Calculated properties

compound  symmetry  method  result
Hf3Rh9Si2Y3  No. 189  DFT (r2SCAN)  ε2 at 3 eV excluding the intraband (Drude) term 13; ε2 at 5 eV excluding the intraband (Drude) term 13
Al4Pt2V  No. 166  DFT (r2SCAN)  ε2 at 0.5 eV excluding the intraband (Drude) term 21; ε2 at 0.75 eV excluding the intraband (Drude) term 36; ε2 at 1 eV excluding the intraband (Drude) term 25; ε2 at 1.25 eV excluding the intraband (Drude) term 14; ε2 at 1.5 eV excluding the intraband (Drude) term 10; ε2 at 2 eV excluding the intraband (Drude) term 9.6
S4Sc5Si  No. 87  DFT (r2SCAN)  ε2 at 3 eV excluding the intraband (Drude) term 6.9; ε2 at 5 eV excluding the intraband (Drude) term 5.3
BaMg4In  Cmcm  DFT (r2SCAN)  ε2 at 0.5 eV excluding the intraband (Drude) term 58; ε2 at 0.75 eV excluding the intraband (Drude) term 40; ε2 at 1 eV excluding the intraband (Drude) term 36; ε2 at 1.25 eV excluding the intraband (Drude) term 25; ε2 at 1.5 eV excluding the intraband (Drude) term 22; ε2 at 2 eV excluding the intraband (Drude) term 22